Calculated properties

When rhombohedral Rh₄Co (R3̄m) is calculated with DFT-LDA, the net magnetic moment is 1.79 μB per formula unit.

When orthorhombic ZnNi₃O₄ (Cmmm) is calculated with r²SCAN+U, the magnetic moment is 2.0 μB per formula unit.

We ran HSE on orthorhombic Cs₂MgO₂ (Ibam) and found that its total spin moment is 0.00 μB/formula unit.

When Heusler Co₂MnSb is calculated with r²SCAN, the total spin moment is 6.0 μB/formula unit.

We ran r²SCAN on Ti3In4 (I4/mmm) and found that its magnetic moment is 0.00 μB/formula unit.

When cubic PtFe (Pm3̄m) is calculated with GGA-PBEsol (remark: not the ground state), the net magnetic moment per f.u. is 3.36 μ_B.

When tetragonal HfFe₂Pd₉ (P4/mmm) is calculated with HSE, the total magnetic moment is 9.10 μB per formula unit.

We ran rev-vdW-DF2 on monoclinic Pb₂CdO₂Cl₂ (C2/m) and found that its total magnetic moment is 0.00 μB/formula unit.